First-principles data

- triclinic FeNa4O4 (P-1): r2SCAN meta-GGA magnetic moment per formula unit 0.00 μB
- tetragonal ClCo2K2Sb2 (I4/mmm): r2SCAN meta-GGA net magnetic moment per formula unit 0.00 μB